At the SevenNet-l3i5 (machine-learned potential) level, calcium aluminum oxide (Ca₂Al₂O₅) (Fmmm) shows a bulk modulus of 126 GPa. According to DFT-PBEsol, lithium thallium bismuth bromide (Li₂TlBiBr₆) (R3̄) has a bulk modulus of 15 GPa. At the DFT-r2SCAN level, FeSiB (Cmcm) shows a bulk modulus of 165 GPa. According to DFT-r2SCAN, Ni2RuIrAl4 (R-3m) has a bulk modulus of 198 GPa. At the DFT-r2SCAN level, thallium copper selenide (TlCuSe₂) (I4̄2d) shows a bulk modulus of 54 GPa. At the DFT-r2SCAN level, lutetium tin oxide (Lu₅Sn₃O) (I4/mcm) shows a bulk modulus of 75 GPa. At the r2SCAN+rVV10 level, Zr₂In₃ intermetallic (P4/m) shows a bulk modulus of 97 GPa. According to DFT-PBEsol, Hf3Pt2PdAl3 (P-62m) has a bulk modulus of 168 GPa. At the DFT-r2SCAN level, Ni₆GeAs (P4/mmm) shows a bulk modulus of 210 GPa. At the PET-OMat-S (machine-learned potential) level, AuHg2AlSe4 (I-42m) shows a bulk modulus of 49 GPa. At the PET-OMat-S (machine-learned potential) level, LaCe₃Ni₄Bi₄ intermetallic (P4̄3m) shows a bulk modulus of 73 GPa. According to DFT-r2SCAN, barium strontium oxide (BaSr₄O₅) (C2/m) has a bulk modulus of 88 GPa.